Computed values

According to rev-vdW-DF2, orthorhombic Ir2SrBaGe6 [Amm2] (remark: doubtful: it includes the strain energy of another functional's geometry) has an enthalpy of mixing ΔH_mix from the I4mm end members BaIrGe3 and SrIrGe3 of 1.522 meV per atom.